SG4 run on Ca4CoNi3Ga8 (Cm) finished: near-Fermi-level density of states (DOS, window half-width ≈ 0.4 eV) = 0.529 states/eV per atom